Calculated properties

Q: What does HSE06 hybrid DFT give for SrInN (space group P4/nmm)?
A: The calculated E_gap is 0.00 eV.

Task: estimate the r2SCAN meta-GGA result for KHSeO3 (space group P-1).
Answer: calculated E_gap 4.79 eV

Q: What does r2SCAN meta-GGA give for BaMg4Al (space group Pmma)?
A: The calculated E_gap is 0.00 eV.

Task: estimate the HSE06 hybrid DFT result for Ru3Ni7 (space group C2/m).
Answer: calculated E_gap 0.00 eV

Q: What does HSE06 hybrid DFT give for Ba3HgTe3 (space group P4/nmm)?
A: The calculated E_gap is 1.56 eV.

Q: What does HSE06 hybrid DFT give for MgCr2(PO4)2 (space group P-1)?
A: The calculated E_gap is 3.78 eV.

Task: estimate the HSE06 hybrid DFT result for AcAuSbH (space group P3m1).
Answer: calculated E_gap 0.38 eV

Q: What does dielectric-dependent hybrid r2SCAN give for SiC (space group P63mc (6H))?
A: The calculated E_gap is 3.29 eV.

Task: estimate the HSE06 hybrid DFT result for Rb2Cr3MoF12 (space group C2/m).
Answer: calculated E_gap 0.00 eV

Task: estimate the G0W0 with spin-orbit coupling result for Cd2Zn2TeSe3 (space group C2).
Answer: calculated E_gap 1.79 eV

Task: estimate the r2SCAN+SOC result for BaCdIn3 (space group I-4m2) (+1% uniaxial strain along [100]).
Answer: calculated E_gap 0.00 eV

Task: estimate the PBEsol+DMFT result for Ru2VO6 (space group Cmmm).
Answer: calculated E_gap 0.00 eV

Q: What does r2SCAN meta-GGA give for PtGe2 (space group Pnnm) (+2.4% uniaxial strain along [001])?
A: The calculated E_gap is 0.00 eV.
As measured, unstrained PtGe2 (Pnnm) has a band gap of 0 eV (metallic, no gap).

Q: What does optB88-vdW give for tetragonal SrHfO3 (space group I4/mcm) (-1.5% biaxial strain in the (110) plane)?
A: The calculated E_gap is 4.14 eV.
Experiment gives unstrained SrHfO3 (cubic perovskite, Pm-3m) a band gap of 6.1 eV.

Q: What does HSE06 hybrid DFT give for Cs2AgF4 (space group Cmce)?
A: The calculated E_gap is 2.42 eV.
When Cs2AgF4 (phase not stated) is measured, the optical gap is 2.2 eV (optical absorption).

Q: What does r2SCAN+rVV10 give for NaAg2AlF6 (space group R-3)?
A: The calculated E_gap is 2.85 eV.

Q: What does HISS give for a Zr2PtGe(010) slab (space group P2_1/m) (7.8 Å film)?
A: The calculated E_gap is 0.00 eV.

Task: estimate the r2SCANh result for Be4Ga2Ge3SiN10 (space group C2).
Answer: calculated E_gap 3.42 eV

Task: estimate the BLYP result for CaCu (space group Pm-3m).
Answer: calculated E_gap 0.00 eV

Q: What does HSE06 hybrid DFT give for U2NiSb4 (space group P-4m2)?
A: The calculated E_gap is 0.00 eV.

Q: What does HSE06 hybrid DFT give for Rb2Ga2B2P4O16(OH)2 (space group P-1)?
A: The calculated E_gap is 6.99 eV.

Task: estimate the PBEsol+D3(BJ) result for In2GaAlAs3P (space group Cm) (-2% biaxial strain in the (001) plane).
Answer: calculated E_gap 0.55 eV

Task: estimate the r2SCAN meta-GGA result for Sc3MnGa2 (space group Cmmm).
Answer: calculated E_gap 0.00 eV

Task: estimate the HSE12 result for the (100) surface of Mg2Y2Cu (space group Ibam) (12.7 Å film).
Answer: calculated E_gap 0.00 eV